DFT-PBEsol run on tetragonal SrZrSb (space group I4/mmm, tetragonal) finished: volume of the conventional unit cell (Z = 4) = 340.7 Å³, volume per atom = 28.39 Å³